Task: estimate the r²SCAN+rVV10 result for Al3As2Sb (P63mc, #186).
Answer: unit cell volume 891.7 Å³ and number of formula units Z 6

Task: estimate the PET-OMat-S (machine-learned potential) result for YLi2Sn2 (P4/nmm).
Answer: unit cell volume 223.3 Å³ and number of formula units Z 2

Q: What does DFT (r2SCAN) give for CeIrSi2 (Cmcm, #63)?
A: The cell volume V is 296.8 Å³ and the number of atoms in the cell is 16.

Task: estimate the DFT (LDA) result for AlAs2Ga2Sb (C2, #5).
Answer: unit cell volume 576.9 Å³ and number of atoms in the cell 24

Q: What does DFT-PBE give for Mg6S5Se (P3m1, #156)?
A: The unit cell volume (12 atoms) is 283.9 Å³ and the volume per atom is 23.66 Å³.

Q: What does DFT (r2SCAN) give for N5Tb4Zr2 (P-3m1, #164)?
A: The cell volume is 168.0 Å³ and the number of formula units Z is 1.

Task: estimate the MS1 result for ScNiGa5 (P4/mmm).
Answer: unit cell volume (Z = 1) 111.8 Å³

Q: What does DFT-PBEsol give for AgAu3Hg4SSe3 (P1, #1)?
A: The cell volume (Z = 1) is 301.3 Å³ and the volume per atom is 25.11 Å³.

Task: estimate the PET-OMat-S (machine-learned potential) result for ordered Ga0.5Al0.5Sb (R3m, #160).
Answer: unit cell volume (hexagonal axes) 361.6 Å³ and number of atoms in the cell 12

Task: estimate the r²SCAN+U+rVV10 result for Cl4MnSn (Fdd2, #43).
Answer: unit cell volume (Z = 8) 1244 Å³ and volume per atom 25.92 Å³

Q: What does DFT (r2SCAN) give for AmCo2 (I41/amd, #141)?
A: The unit cell volume is 214.0 Å³ and the number of atoms in the cell is 12.

Task: estimate the DFT (r2SCAN) result for AuCa2In3 (Cm, #8).
Answer: conventional cell volume (Z = 2) 306.1 Å³ and volume per atom 25.51 Å³